PET-OMat-S (machine-learned potential) run on orthorhombic Ca1 Co5 Hf1 Ni5 (Cmm2) finished: unit cell volume (24 atoms) = 316.8 Å³
r²SCAN run on InAlS2 (Cm) finished: unit-cell volume = 396.8 Å³, number of formula units Z = 4
r²SCAN run on orthorhombic Ir1 Pt1 Rh1 Ta1 (Pmmm) finished: conventional cell volume = 59.64 Å³, number of formula units Z = 1
r²SCAN run on TaNbMnB4 (Imm2) finished: conventional cell volume (Z = 2) = 136.1 Å³, volume per atom = 9.720 Å³
r²SCAN run on tetragonal C4 Ti5 (I4/m) finished: cell volume (18 atoms) = 204.1 Å³
OFR2 run on famatinite-type Cu3AsSe4 finished: unit cell volume = 337.4 Å³, number of atoms in the cell = 16
r²SCAN run on Mg2CaZnO4 (Pmm2) finished: volume of the conventional unit cell = 84.83 Å³, number of formula units Z = 1, volume per atom = 10.60 Å³
HSE06 run on orthorhombic Ag2 Cd1 Ge1 S2 Se2 (Fmm2) finished: volume of the unit cell (Z = 4) = 797.1 Å³, volume per atom = 24.91 Å³